Calculated properties

manganocolumbite (Nb2MnO6) by r2SCANh (remark: in its own antiferromagnetic order) => total spin moment 0.00 μB/formula unit
cesium sodium aluminum chloride (Cs2NaAlCl6) (Fm-3m, no. 225) by r2SCAN+U => total magnetic moment 0.00 μB/formula unit
calcium titanium tin oxide (Ca7Ti8SnO24) (I-4m2, no. 119) by HSE06 => net magnetic moment 0.00 μB per formula unit
intermetallic Li2LaPd2 (I4/mmm, no. 139) by r2SCAN+rVV10 => total spin moment per formula unit 0.00 μB
N8H32Te4Br23I (P4mm, no. 99) by HSE06+D3 => magnetic moment per formula unit 0.00 μB
lutetium cobalt oxide (Lu6CoO12) (R-3, no. 148) by PBEsol (remark: another spin order may be lower) => total magnetic moment 2.93 μB per formula unit
intermetallic Rh2Al5 (Ibam, no. 72) by r²SCAN => total spin moment per formula unit 0.00 μB
lanthanum palladium oxide (La4PdO7) (C2/m, no. 12) by r²SCAN => net moment per formula unit 0.00 μB
BiPbBaSbO6 (Pmn21, no. 31) by r²SCAN => magnetic moment per formula unit 0.00 μB
YCuPb (P63mc) by r²SCAN => net moment 0.00 μB/formula unit
intermetallic TiNbMn2 (Fm-3m, no. 225) by r²SCAN => magnetic moment 0.61 μB per formula unit
cerium rhodium silicide (Ce2Rh3Si5) (Ibam, no. 72) by PBE => magnetic moment 0.00 μB per formula unit
vanadium tin germanide (VSnGe) (P3212, no. 153) by r²SCAN (remark: another spin order may be lower) => total moment μ_tot 0.97 μB per formula unit
intermetallic GdRhIn5 (P4/mmm, no. 123) by r²SCAN => net magnetic moment 0.00 μB per formula unit
TlOsP2O8 (P-3, no. 147) by HSE06 => magnetic moment 0.00 μB per formula unit
BiFeO3 (R-3c) by r²SCAN (remark: doubtful: two programs disagree under PBEsol; other calculations of this phase find no net moment) => magnetic moment per formula unit 4.99 μB